{"formula": "La3NiAl3Ge2", "sg": "No. 189", "xc": "DFT (r2SCAN)", "conventional cell volume [Å³]": 200.3, "number of atoms in the cell": 9, "volume per atom [Å³]": 22.26}
{"formula": "VMoMn2Si2", "sg": "P-62m", "xc": "DFT (r2SCAN)", "unit cell volume [Å³]": 236.3, "number of atoms in the cell": 18}
{"formula": "Ti2NbWAl2", "sg": "No. 107", "xc": "MACE-MPA-0 (machine-learned potential)", "unit cell volume (Z = 4) [Å³]": 395.0}
{"formula": "Co2B (dicobalt boride)", "sg": "No. 140", "xc": "HSE12s", "remark": "doubtful: it relaxed to a cell whose proportions differ from the given one's by over 8%", "cell volume V (12 atoms) [Å³]": 115.0}